Computed values

monoclinic MoTa2K3O9 (C2/m, #12); r²SCAN+U shifted to the HSE06 gap; theoretical onset above band gap 1.75 eV; onset of direct absorption at 10 per μm 2.76 eV; direct absorption at 589 nm 0.063 per μm; efficiency of an ideal solar cell 0.5 μm thick by direct absorption 3.9 %
tetragonal NiGeTaO6 (P42nm, #102); r²SCAN+U shifted to the HSE06 gap; theoretical onset above band gap 0.05 eV; onset of direct absorption at 10 per μm 1.89 eV; direct absorption at 589 nm 11 per μm; efficiency of an ideal solar cell 0.5 μm thick by direct absorption 27.3 %
orthorhombic GaAcLa2N4 (Cmcm, #63); r²SCAN shifted to the HSE06 gap; theoretical onset above band gap 0.58 eV; onset of direct absorption at 10 per μm 3.17 eV; direct absorption at 589 nm 2.4 per μm; efficiency of an ideal solar cell 0.5 μm thick by direct absorption 16.1 %
trigonal BaGeIrO6 (P312, #149); r²SCAN shifted to the HSE06 gap; theoretical onset above band gap 0.08 eV; onset of direct absorption at 10 per μm 2.02 eV; direct absorption at 589 nm 12 per μm; efficiency of an ideal solar cell 0.5 μm thick by direct absorption 26.4 %
MnScN2 (C2/m); r²SCAN shifted to the HSE06 gap; theoretical onset above band gap 0.40 eV; onset of direct absorption at 10 per μm 2.41 eV; direct absorption at 589 nm 1.5 per μm; efficiency of an ideal solar cell 0.5 μm thick by direct absorption 18.1 %
monoclinic TlBSe3 (Cc, #9); r²SCAN shifted to the HSE06 gap; theoretical onset above band gap 0.56 eV; onset of direct absorption at 10 per μm 2.56 eV; direct absorption at 589 nm 0.00 per μm; efficiency of an ideal solar cell 0.5 μm thick by direct absorption 12.5 %
orthorhombic WYN3 (Pmc21, #26); r²SCAN shifted to the HSE06 gap; theoretical onset above band gap 0.47 eV; onset of direct absorption at 10 per μm 3.54 eV; direct absorption at 589 nm 0.00 per μm; efficiency of an ideal solar cell 0.5 μm thick by direct absorption 3.4 %
trigonal SnPb2Cs3Cl9 (P-3m1, #164); r²SCAN+rVV10 shifted to the HSE06 gap; theoretical onset above band gap 0.02 eV; onset of direct absorption at 10 per μm 2.98 eV; direct absorption at 589 nm 0.82 per μm; efficiency of an ideal solar cell 0.5 μm thick by direct absorption 19.8 %
ZrSe3 (Cmcm); r²SCAN+rVV10 shifted to the HSE06 gap; theoretical onset above band gap 0.67 eV; onset of direct absorption at 10 per μm 2.00 eV; direct absorption at 589 nm 15 per μm; efficiency of an ideal solar cell 0.5 μm thick by direct absorption 17.6 %
monoclinic BiAg2YS4 (P2/m, #10); r²SCAN shifted to the HSE06 gap; theoretical onset above band gap 1.01 eV; onset of direct absorption at 10 per μm 2.70 eV; direct absorption at 589 nm 0.16 per μm; efficiency of an ideal solar cell 0.5 μm thick by direct absorption 8.7 %
orthorhombic RbGe3P3 (Pmc21, #26); r²SCAN+rVV10 shifted to the HSE06 gap; theoretical onset above band gap 0.51 eV; onset of direct absorption at 10 per μm 2.84 eV; direct absorption at 589 nm 0.00 per μm; efficiency of an ideal solar cell 0.5 μm thick by direct absorption 12.6 %
trigonal Os2CaO6 (P-31m, #162); r²SCAN shifted to the HSE06 gap; theoretical onset above band gap 0.27 eV; onset of direct absorption at 10 per μm 2.75 eV; direct absorption at 589 nm 0.00 per μm; efficiency of an ideal solar cell 0.5 μm thick by direct absorption 8.1 %